First-principles data

Q: What does r2SCAN give for La2Pd3Zn4In (P-4m2, No. 115)?
A: The occupation n_5d per La atom is 2.3, the occupied La 5d band centre relative to E_F is -2.30 eV, the occupation n_4f per La atom is 0.2, the occupied La 4f band centre relative to E_F is -1.73 eV, the occupation n_4d per Pd atom is 9.4 and the occupied Pd 4d band centre relative to E_F is -3.22 eV.